We ran r²SCAN+rVV10 on Hf2MoSe2Te4 (P3m1, no. 156) and found that its density of states within about 0.2 eV of the Fermi level is 0.274 states/eV per atom.

When MnIr3Al2 (P4/mmm, no. 123) is calculated with DFT-LDA (remark: not the ground state), the density of states within about 0.2 eV of the Fermi level is 0.441 states/eV per atom, the spin polarisation near the Fermi level is 82.57 %, the largest spin moment on one atom is 3.380 μB, the magnetocrystalline anisotropy (positive for an easy axis) is -0.578 meV/atom, the magnetocrystalline anisotropy per volume (positive for an easy axis) is -6.871 MJ/m³ and the orbital moment of the most magnetic element is 0.085 μB.

We ran r2SCAN meta-GGA on Zn2SnPbSb4 (I-4, no. 82) (under 6 GPa pressure) and found that its density of states within about 0.2 eV of the Fermi level is 0.039 states/eV per atom.

When Cu7Al3 (C2/m, no. 12) is calculated with r2SCAN meta-GGA, the density of states within about 0.2 eV of the Fermi level is 0.250 states/eV per atom.